{"formula": "Li4GeO4", "sg": "Cmcm, no. 63", "xc": "r2SCAN", "conventional cell volume (Z = 4) [Å³]": 342.0}
{"formula": "Mn2PdPt", "sg": "Cmmm, no. 65", "xc": "r2SCAN", "unit cell volume [Å³]": 117.4, "number of atoms in the cell": 8, "volume per atom [Å³]": 14.67}
{"formula": "GaAs", "xc": "PBE", "volume of the unit cell (Z = 4) [Å³]": 191.9, "volume per atom [Å³]": 23.99}
{"formula": "LiMgAu8Zn2Ga4", "sg": "I4/mmm, no. 139", "xc": "r2SCAN", "cell volume V [Å³]": 520.0, "number of atoms in the cell": 32}
{"formula": "B2 RbI", "xc": "SevenNet-l3i5+D3(BJ) (machine-learned potential)", "conventional cell volume (2 atoms) [Å³]": 84.32}
{"formula": "Sr2Pt", "sg": "R-3m", "xc": "r2SCAN", "cell volume (hexagonal axes, Z = 3) [Å³]": 348.8}
{"formula": "Zr13Nb3N16", "sg": "P-6m2, no. 187", "xc": "r2SCAN", "unit cell volume [Å³]": 377.6, "number of formula units Z": 1}
{"formula": "CdSiPSb", "sg": "R3m, no. 160", "xc": "PET-OMAD-S (machine-learned potential)", "conventional cell volume (hexagonal axes, Z = 3) [Å³]": 299.6}
{"formula": "CsHgAl2I8", "sg": "P-3, no. 147", "xc": "r²SCAN+rVV10", "cell volume (12 atoms) [Å³]": 503.9, "volume per atom [Å³]": 41.99}
{"formula": "W3MoN4", "sg": "Fmm2", "xc": "PBEsol", "unit cell volume [Å³]": 644.0, "number of atoms in the cell": 64}
{"formula": "Ta5P6", "sg": "P63/mcm", "xc": "SevenNet-0 (machine-learned potential)", "unit-cell volume [Å³]": 368.6, "number of atoms in the cell": 22}
{"formula": "V6AlFeN2", "sg": "Amm2, no. 38", "xc": "MACE-MPA-0 (machine-learned potential)", "volume of the unit cell [Å³]": 232.9, "number of atoms in the cell": 20}
{"formula": "Hf4ZnGeC2", "sg": "P-6m2, no. 187", "xc": "r2SCAN", "unit cell volume (Z = 1) [Å³]": 128.5}
{"formula": "Zr2TiNi4Si4", "sg": "Imm2", "xc": "r2SCAN", "unit cell volume (Z = 2) [Å³]": 301.2, "volume per atom [Å³]": 13.69}
{"formula": "Cu3VSe3S", "sg": "R3m, no. 160", "xc": "PBE", "volume of the unit cell (hexagonal axes) [Å³]": 524.9, "number of atoms in the cell": 24}
{"formula": "MgTiF6", "sg": "P-31c, no. 163", "xc": "r2SCAN", "volume of the unit cell [Å³]": 192.4, "number of formula units Z": 2, "volume per atom [Å³]": 12.02}
{"formula": "Mn2Sb2O7", "sg": "Fd-3m, no. 227", "xc": "r²SCAN+U", "unit cell volume [Å³]": 1050, "number of formula units Z": 8}
{"formula": "HfTiN", "sg": "I4_1md, no. 109", "xc": "r2SCAN", "unit cell volume [Å³]": 170.3, "number of formula units Z": 4, "volume per atom [Å³]": 14.19}
{"formula": "cubic Ag2O", "xc": "PBE", "volume of the conventional unit cell [Å³]": 111.3, "number of atoms in the cell": 6, "volume per atom [Å³]": 18.55}
{"formula": "tetragonal Sr2MgWO6", "xc": "r²SCAN+rVV10", "cell volume V (Z = 2) [Å³]": 244.8}
{"formula": "Mg5CdO6", "sg": "Cmmm, no. 65", "xc": "MACE-MPA-0 (machine-learned potential)", "unit-cell volume (Z = 2) [Å³]": 251.5}
{"formula": "ZnGeP2", "sg": "R3m, no. 160", "xc": "PET-MAD-S 1.6 (machine-learned potential)", "volume of the conventional unit cell (hexagonal axes) [Å³]": 241.6, "number of atoms in the cell": 12}
{"formula": "C54 TiGe2", "xc": "BEEF-vdW", "unit cell volume (24 atoms) [Å³]": 389.0}
{"formula": "TiHf2O6", "sg": "C222, no. 21", "xc": "PBEsol", "cell volume (Z = 2) [Å³]": 409.4}
{"formula": "BiAsO4", "sg": "P2_1/c, no. 14", "xc": "r2SCAN", "cell volume V [Å³]": 323.8, "number of formula units Z": 4}
{"formula": "Ga3Al2P3As2", "sg": "R3m, no. 160", "xc": "PBEsol", "unit-cell volume (hexagonal axes) [Å³]": 636.3, "number of formula units Z": 3}
{"formula": "K2Y4Cu4Se9", "sg": "C2/m, no. 12", "xc": "r²SCAN+rVV10", "volume of the conventional unit cell (Z = 2) [Å³]": 891.9}
{"formula": "Ta6C3O", "sg": "R-3m, no. 166", "xc": "r²SCAN+rVV10", "cell volume (hexagonal axes) [Å³]": 795.0, "number of atoms in the cell": 60, "volume per atom [Å³]": 13.25}
{"formula": "LuCo5", "sg": "P6/mmm, no. 191", "xc": "PBE", "cell volume [Å³]": 81.00, "number of atoms in the cell": 6}
{"formula": "ordered Sn0.75Si0.25C", "sg": "P-43m, no. 215", "xc": "LDA", "unit cell volume [Å³]": 112.1, "number of atoms in the cell": 8}
{"formula": "VGe", "sg": "P2_13, no. 198", "xc": "PET-OMat-S (machine-learned potential)", "conventional cell volume (8 atoms) [Å³]": 116.5}
{"formula": "CaMnSiS4", "sg": "C2/c, no. 15", "xc": "r2SCAN", "unit cell volume [Å³]": 630.3, "number of atoms in the cell": 28}